Simulation summary

[r²SCAN with spin–orbit coupling] La4N2Te2Se (No. 12), p-type transport (remark: The undoped crystal's own electrons and holes change the coefficient by 10 μV/K or more up to 10¹⁸ per cm³ at 900 K, and the second set's often at heavier doping and lower temperature too. Those values hang on the gap, and on giving electrons and holes the same relaxation time. r2SCAN usually makes a gap too narrow. HSE06 gives these bands a gap of 1.21 eV): peak τ-scaled power factor σS²/τ at 300 K under the constraint abs(S) ≥ 100 μV K⁻¹ = 5.3 ×10¹⁰ W/(m K² s)
[r²SCAN+U] manganese niobium oxide Mn4Nb2O9 (No. 9): Nb–O nearest-neighbor distance = 1.86 angstrom, Mn–O nearest-neighbor distance = 2.07 angstrom
[r2SCAN] V-Ni compound V4Ni5 (No. 139): ρ × λ (worst axis) = 16.1 ×10⁻¹⁶ Ω m²
[r2SCAN] chromium vanadium sulfide CrVS3 (No. 11), at 300 K: grain-interior phonon thermal conductivity parallel to a at 100 nm grain size = 4.3 W/(m K), phonon thermal conductivity in the b direction inside one 100 nm grain = 11 W/(m K), phonon thermal conductivity in the c direction inside one 100 nm grain = 3.9 W/(m K)
[r2SCAN] Ba4AlSbO8 (No. 65): F_vib(50 K) = 54 meV per atom, F_vib(100 K) = 51 meV per atom, F_vib(200 K) = 39 meV per atom, F_vib(298 K) = 19 meV per atom, F_vib(600 K) = -83 meV per atom, F_vib(1000 K) = -275 meV per atom
[HSE06] magnesium scandium tin oxide MgSc2SnO6 (No. 146) (remark: doubtful): mh* (harmonic average over directions) = 1.610 m₀
[r2SCAN] ordered Mg0.2Zn0.8Se (No. 156), (11-21) facet: surface energy = 0.46 J m⁻²
[HSE06] Ta-V-Cu compound Ta2V3Cu (No. 166): lowest zone-centre optic mode frequency (negative when imaginary) = 127.1 cm-1
[r2SCAN] Nb-V-Mo compound Nb2VMo2 (No. 166): Vzz(Nb) = -2.48 ×10²¹ V/m², Nb-site field-gradient asymmetry parameter = 0.00, Nb quadrupolar coupling constant CQ (absolute value) = 19.2 MHz, Nb NQR frequency ν_NQR (highest line) = 3.20 MHz, Vzz(V) = 0.87 ×10²¹ V/m², V-site field-gradient asymmetry parameter = 0.00
[r2SCAN] cesium rubidium gold hydride CsRbAuH3 (No. 194): number of 1s electrons per hydrogen atom in filled states = 1.5, occupied H 1s band center relative to the valence band maximum = -2.76 eV
[r2SCAN] SrAgTeF (No. 129): root-mean-square displacement of fluorine along the c axis at 298 K = 0.116 angstrom, root mean square atomic displacement (F, ⊥ c, 298 K) = 0.110 angstrom
[r2SCAN] Ti6NbAl5 (P2/m): a-axis lattice constant = 4.748 angstrom, lattice constant b = 5.938 angstrom, cell length c = 6.994 angstrom, crystallographic density Dx = 4.367 g/cm^3, average distance from each atom to its closest neighbor = 2.778 angstrom, β (conventional cell) = 96.66 deg
[r2SCAN] Rh-Ir compound RhIr5 (No. 123): closest Ir–Ir contact distance = 2.70 angstrom, closest Rh–Rh contact distance = 2.71 angstrom
[r²SCAN+rVV10] Er2(CN2)NBr (No. 65): crystallographic density Dx = 7.22 g/cm^3, E_compound − E_competing phases = -22 meV per atom
[r²SCAN with HSE06 band edges] BaSi(PO4)2 (No. 12), carbon incorporated on the oxygen sublattice, site 8j at 0.02 0.25 0.33 (remark: further charges may be stable): ZPL (h⁺ capture at q = -1) = 3.90 eV, reorganization energy for hole capture by the q = -1 defect = 1.31 eV, average phonon energy for hole capture in charge state -1 = 85 meV, lower limit on the Huang–Rhys factor for hole capture by a center of charge -1 = 15.4, free-to-bound emission peak (radiative hole capture, initial q = -1) = 2.59 eV
[r²SCAN+rVV10 with HSE06 band edges] potassium lanthanum sulfide (No. 166), phosphorus incorporated on the sulfur sublattice: PL band width W(300 K) for electron capture by the 0 state = 0.39 eV